Calculated properties

Compound, Space group, Method, Result
L12-ordered Fe3Pd, -, SevenNet-l3i5 (machine-learned potential), volume of the unit cell (4 atoms) 52.14 Å³
NaScPb2O6, R3, HSE06, cell volume V (hexagonal axes) 395.9 Å³; number of formula units Z 3